According to r2SCAN with HSE06 band edges, Al on Mg's site in olivine-type Mg2SiS4 in Pnma (site 4a at 0 0 0, in the growth that favours it most) (remark: further charges may be stable) has a ΔH_f (E_F = E_VBM + E_g/2) of 0.32 eV. At the DFT-r2SCAN level, zircon-type thorium orthogermanate shows an average Bader volume per Th atom of 16.9 Å³, an average Bader volume per Ge atom of 8.1 Å³ and an average Bader volume per O atom of 15.3 Å³. At the DFT-r2SCAN level, Ag7VF12 in R-3, #148 shows an EFG V_zz (V) of 1.76 ×10²¹ V/m², an EFG asymmetry parameter η at the V site of 0.00, an abs(C_Q) for V of 2.21 MHz and a highest pure quadrupole resonance frequency of vanadium of 0.473 MHz. At the optB88-vdW level, LuPt3Ge in P4mm shows a mean atomic volume of 19.1 Å^3/atom. According to DFT-r2SCAN, La2Ir2Au in Immm has a Fermi-level density of states of 0.60 per eV per atom. At the DFT-HSE06 level, nickel(II) diselenite in C2/c, #15 shows a computed band gap E_g of 3.64 eV. At the DFT-r2SCAN level, Ba2Pd6AlGe in C2/m, #12 shows an EFG V_zz (Ba) of 3.20 ×10²¹ V/m², an EFG asymmetry parameter η at the Ba site of 0.76, an abs(C_Q) for Ba of 18.3 MHz, a highest pure quadrupole resonance frequency of barium of 9.97 MHz, an EFG V_zz (Al) of -4.77 ×10²¹ V/m² and an EFG asymmetry parameter η at the Al site of 0.12. According to DFT-PBEsol, the As(S) defect (site 3 of 3) in Y3NiAlS7 in P63, #173 (1/14 substitution) has a total spin moment m_s of the cell of 2.945 μB and a maximum spin magnetic moment on a single atom of 0.900 μB. According to r2SCAN+rVV10, the (100) potassium calcium bromide surface in Pnma, #62 (top layer 2 Br, then K, from the bulk band edges) has a surface electron affinity (EA) of 2.18 eV. At the DFT-r2SCAN level, Ba4Ir3TaO12 in R-3m, #166 shows an average Bader charge of Ba of 1.63 e, an average Bader charge of Ir of 1.57 e, an average Bader charge of Ta of 2.94 e and an average Bader charge of O of -1.18 e. According to DFT-r2SCAN, the (001) Fe2Pd6Au surface in Fmmm, #69 (11.7 Å thick film) has a mean distance to the closest neighbouring atom of 2.634 Å, a slab thickness between the outermost nuclei of 9.989 Å and a min. internuclear distance of 2.612 Å. At the DFT-r2SCAN level, Zn5STe4 in I-4m2, #119 shows a minimum optical phonon frequency ω_min at the Γ point (imaginary modes negative) of 45.21 cm^-1, a mean κ_lat (T = 300 K) of 9.563 W/mK, a lattice thermal conductivity perpendicular to the c axis at 300 K of 10.80 W/mK and an average lattice thermal conductivity of the isotopically pure crystal at 300 K of 9.846 W/mK.